When Ba3Te2F2 (C2/m) is calculated with r2SCAN+rVV10, the ratio of bulk to shear moduli (K/G) is 2.28, the longitudinal sound velocity is 3.40 km s⁻¹, the S-wave velocity VS is 1.79 km s⁻¹, the Debye velocity is 2.00 km s⁻¹, the T_Debye is 189 K and the theoretical minimum κL is 0.39 W m-1 K-1. When LaTiSiO5 (C2/c) is calculated with r2SCAN+U, the ratio of bulk to shear moduli (K/G) is 2.85, the longitudinal sound velocity is 6.52 km s⁻¹, the S-wave velocity VS is 3.18 km s⁻¹, the Debye velocity is 3.58 km s⁻¹, the T_Debye is 459 K and the theoretical minimum κL is 1.3 W m-1 K-1. We ran r2SCAN meta-GGA on La3Ir2PtZn3 (P-62m) (remark: metallic, and in good metals electrons carry most of the heat) and found that its ratio of bulk to shear moduli (K/G) is 3.25, its longitudinal sound velocity is 3.59 km s⁻¹, its S-wave velocity VS is 1.68 km s⁻¹, its Debye velocity is 1.89 km s⁻¹, its T_Debye is 204 K and its theoretical minimum κL is 0.51 W m-1 K-1. We ran r2SCAN meta-GGA on ZrRhSn (P-62m) (remark: metallic, and in good metals electrons carry most of the heat) and found that its ratio of bulk to shear moduli (K/G) is 2.56, its longitudinal sound velocity is 5.11 km s⁻¹, its S-wave velocity VS is 2.59 km s⁻¹, its Debye velocity is 2.90 km s⁻¹, its T_Debye is 324 K and its theoretical minimum κL is 0.80 W m-1 K-1. We ran r2SCAN meta-GGA on Pd6In2B (Fm-3m) (remark: metallic, and in good metals electrons carry most of the heat) and found that its ratio of bulk to shear moduli (K/G) is 4.43, its longitudinal sound velocity is 4.43 km s⁻¹, its S-wave velocity VS is 1.85 km s⁻¹, its Debye velocity is 2.09 km s⁻¹, its T_Debye is 251 K and its theoretical minimum κL is 0.74 W m-1 K-1. We ran r2SCAN meta-GGA on La2NiPd (P21/m) (remark: metallic, and in good metals electrons carry most of the heat) and found that its ratio of bulk to shear moduli (K/G) is 4.59, its longitudinal sound velocity is 3.31 km s⁻¹, its S-wave velocity VS is 1.36 km s⁻¹, its Debye velocity is 1.54 km s⁻¹, its T_Debye is 159 K and its theoretical minimum κL is 0.40 W m-1 K-1. We ran r2SCAN meta-GGA on CaTa2O3(PO4)2 (C2/c) and found that its ratio of bulk to shear moduli (K/G) is 1.73, its longitudinal sound velocity is 5.88 km s⁻¹, its S-wave velocity VS is 3.36 km s⁻¹, its Debye velocity is 3.73 km s⁻¹, its T_Debye is 471 K and its theoretical minimum κL is 1.3 W m-1 K-1. We ran r2SCAN meta-GGA on Ta7W (R-3m) (remark: metallic, and in good metals electrons carry most of the heat) and found that its ratio of bulk to shear moduli (K/G) is 3.11, its longitudinal sound velocity is 4.23 km s⁻¹, its S-wave velocity VS is 2.01 km s⁻¹, its Debye velocity is 2.26 km s⁻¹, its T_Debye is 258 K and its theoretical minimum κL is 0.68 W m-1 K-1. We ran r2SCAN meta-GGA on YNi6Si6 (P-4b2) (remark: metallic, and in good metals electrons carry most of the heat) and found that its ratio of bulk to shear moduli (K/G) is 2.09, its longitudinal sound velocity is 6.96 km s⁻¹, its S-wave velocity VS is 3.76 km s⁻¹, its Debye velocity is 4.20 km s⁻¹, its T_Debye is 538 K and its theoretical minimum κL is 1.5 W m-1 K-1. When CaGaAl (Pnma) is calculated with r2SCAN meta-GGA (remark: metallic, and in good metals electrons carry most of the heat), the ratio of bulk to shear moduli (K/G) is 1.49, the longitudinal sound velocity is 5.52 km s⁻¹, the S-wave velocity VS is 3.29 km s⁻¹, the Debye velocity is 3.64 km s⁻¹, the T_Debye is 390 K and the theoretical minimum κL is 0.87 W m-1 K-1. When TaNb4B6 (Cmmm) is calculated with r2SCAN meta-GGA (remark: metallic, and in good metals electrons carry most of the heat), the ratio of bulk to shear moduli (K/G) is 1.32, the longitudinal sound velocity is 8.13 km s⁻¹, the S-wave velocity VS is 4.99 km s⁻¹, the Debye velocity is 5.51 km s⁻¹, the T_Debye is 742 K and the theoretical minimum κL is 2.1 W m-1 K-1. We ran r2SCAN meta-GGA on Y2MgZn7 (P-4m2) (remark: metallic, and in good metals electrons carry most of the heat) and found that its ratio of bulk to shear moduli (K/G) is 3.84, its longitudinal sound velocity is 4.15 km s⁻¹, its S-wave velocity VS is 1.82 km s⁻¹, its Debye velocity is 2.06 km s⁻¹, its T_Debye is 232 K and its theoretical minimum κL is 0.62 W m-1 K-1.